Computed values

* K₂MgH₄ [#139], substitutional Cu impurity at the Mg site: r²SCAN with HSE06 band edges (remark: further charges may be stable) number of unpaired electrons per defect of charge +3 0.00, number of unpaired electrons per defect of charge +2 1, number of unpaired electrons per defect of charge +1 0.00, number of unpaired electrons per defect of charge 0 1, number of unpaired electrons per defect of charge -1 0.00
* Ru₂PtAl₃ [#65], under 4.5 GPa: HSE06 (remark: without LO-TO splitting) maximum zone-center phonon frequency (no LO-TO splitting) 367 1/cm